Calculated properties

## CdSnSiO5 [C2/c], Al substituting for Si, 1 in 4
PBEsol results
calculated widest gap near the Fermi level: 2.256 eV
calculated gap between filled and empty levels: 0.000 eV

## ReNi2 [Cmcm]
mBEEF results
volume: 11.5 Å³/atom

## Cr2Ti3V(PO4)6 [P1]
r²SCAN+U results
mean electron effective mass: 38.00 m_e

## Ca<sub>2</sub>Fe<sub>5</sub>B<sub>4</sub> [No. 69]
r2SCAN results
quadrupole coupling size (B): 0.722 MHz
highest NQR line (B): 0.361 MHz

## BaMg<sub>5</sub>P<sub>4</sub> [No. 164], under uniaxial strain of +2.25% in the [1-100] direction
r2SCAN results
lowest optical phonon at the zone centre (negative if imaginary): 69.09 cm⁻¹
mean electronic relative permittivity: 7.683
long-wavelength refractive index (mean over directions): 2.772

## Ag<sub>3</sub>VSe<sub>4</sub> [No. 215]
r²SCAN and r²SCAN+rVV10 results
largest Pockels coefficient: 0.54 pm/V
largest n3r: 8.46 pm/V
largest n3r over the permittivity along the field: 1.24 pm/V
refractive index: 2.497

## BiScTe<sub>3</sub> [No. 160], H<sub>i</sub> defect
r²SCAN+rVV10 with HSE06 band edges results
transition level above valence band (+1/-1): 0.70 eV
transition level below conduction band (+1/-1): 0.59 eV

## La<sub>2</sub>Ag<sub>2</sub>O<sub>5</sub> [No. 12], (100) plane strained biaxially by -4.5%, remaining dimensions unchanged
r2SCAN results
lowest optical phonon at the zone centre (negative if imaginary): 57.22 cm⁻¹

## tellurium trioxide [No. 52], free carriers (electrons)
r²SCAN + spin-orbit coupling results
Seebeck coefficient at 600 K (doping 1e+18 per cm³): -480 μV/K
Seebeck coefficient at 600 K (doping 1e+19 per cm³): -286 μV/K
Seebeck coefficient at 600 K (doping 1e+20 per cm³): -116 μV/K

## ScZr<sub>3</sub>Sn<sub>2</sub>C<sub>2</sub> [No. 156]
r2SCAN results
field gradient Vzz (Sc): 1.51 ×10²¹ V/m²
field gradient's asymmetry (Sc): 0.00
quadrupole coupling size (Sc): 8.04 MHz
highest NQR line (Sc): 1.72 MHz

## SrZnF<sub>4</sub> [No. 36]
r2SCAN results
spontaneous polarisation: 10.2 μC/cm²
switching barrier upper bound: 31.6 meV/atom
polar well depth upper bound: 31.6 meV/atom
ideal switching field upper bound: 55.6 MV/cm
non-polar reference's energy above the crystal: 31.6 meV/atom

## LaBN<sub>2</sub> [No. 2]
G0W0 with spin-orbit coupling results
calculated band gap: 3.61 eV

## CaCu<sub>5</sub> [No. 155]
r2SCAN results
field gradient Vzz (Ca): 0.53 ×10²¹ V/m²
field gradient's asymmetry (Ca): 0.00
quadrupole coupling size (Ca): 0.518 MHz
highest NQR line (Ca): 0.111 MHz

## VCo<sub>2</sub> [No. 71]
PBEsol results
volume: 10.9 Å³/atom

## Pr2Mo4O15 [P-1]
r2SCAN results
elastic constant (C45): 0.2 GPa
elastic constant (C46): 0.5 GPa
elastic constant (C56): 5.3 GPa

## K<sub>2</sub>CdGeSe<sub>3</sub>S [No. 36]
revTPSS results
remark: doubtful: it includes the strain energy of another functional's geometry
energy relative to the Cm order: -0.947 meV/atom

## AgCd2InSe4 [I-42m], (101) surface, ending in half a plane of Ag over Se, from the bulk band edges
HSE06 results
surface electron affinity: 4.89 eV

## ScNiAl<sub>2</sub> [No. 63]
r2SCAN results
elastic constant (C11): 203 GPa
elastic constant (C12): 67.4 GPa
elastic constant (C13): 97.5 GPa
elastic constant (C22): 188 GPa
elastic constant (C23): 65.0 GPa
elastic constant (C33): 178 GPa

## HfWGa [No. 59]
r2SCAN results
nearest neighbours (W–Ga): 2.66 Å
nearest neighbours (Hf–Ga): 2.77 Å

## Hf<sub>4</sub>C<sub>2</sub>As [No. 63]
r2SCAN results
interband ε2 (0.5 eV): 34
interband ε2 (0.75 eV): 32
interband ε2 (1 eV): 35
interband ε2 (1.25 eV): 29
interband ε2 (1.5 eV): 21
interband ε2 (2 eV): 14

## HgPdP<sub>2</sub>O<sub>7</sub> [No. 15]
the Bethe-Salpeter equation for an X-ray absorption spectrum (on r²SCAN's bands) results
cross-section at the first peak of the P K edge by the Bethe-Salpeter equation: 0.70 Mb

## CdZnS<sub>2</sub> [No. 115]
r2SCAN results
largest shear thickness coupling k2: 2.4 %
largest clamped film e31f: 0.27 C/m²
largest harvesting figure: 0.89 GPa

## K<sub>2</sub>SiSeS<sub>2</sub> [No. 12]
r²SCAN+rVV10 results
electrons per atom (filled shells, K 3p): 6.0
band centre from the valence band top (filled shells, K 3p): -12.94 eV
electrons per atom (filled shells, Si 3p): 2.2
electrons per atom (filled shells, Se 4p): 4.9
band centre from the valence band top (filled shells, Se 4p): -1.15 eV
electrons per atom (filled shells, S 3p): 4.8

## SrCo<sub>2</sub>(HAsO<sub>4</sub>)(AsO<sub>4</sub>)(OH)·H<sub>2</sub>O [No. 14]
r²SCAN+U results
distance to the next valence band of its spin: 0.07 eV

## BaPtIn<sub>4</sub> [No. 63]
r2SCAN results
reflectance (450 nm): 59 %
reflectance (550 nm): 65 %
reflectance (633 nm): 70 %
reflectance (650 nm): 70 %

## D023 titanium trialuminide
r2SCAN results
absorption of a small sphere in water (400 to 700 nm): 12 μm²/μm³
absorption of a small sphere in water (700 to 1350 nm): 3.7 μm²/μm³

## NbRu<sub>5</sub>Al<sub>4</sub> [No. 123], under an applied pressure of 3 GPa
r2SCAN results
change in volume: -1.283 %

## chalcopyrite copper aluminium diselenide
r²SCAN+rVV10 results
shear modulus: 31 GPa
Young's modulus: 82 GPa

## Mg<sub>4</sub>Au<sub>3</sub>Bi [No. 166]
r2SCAN results
mean interband ε2 from 800 to 2500 nm: 53

## Pu2TcH6 [Fm-3m]
HSE06 results
calculated gap of one spin: 3.08 eV

## SrNi<sub>2</sub>GeN [No. 63]
r2SCAN results
shear modulus: 60.3 GPa
Young's modulus: 153 GPa
Poisson ratio: 0.27
density: 6.61 g/cm³
hydrostatic bulk modulus: 112 GPa
universal anisotropy index: 0.41

## MnCo<sub>4</sub> [No. 87]
HSE06 results
density of states within about 0.2 eV of the Fermi level: 0.319 states/eV per atom
spin polarisation near the Fermi level: -33.46 %
largest spin moment on one atom: 3.864 μB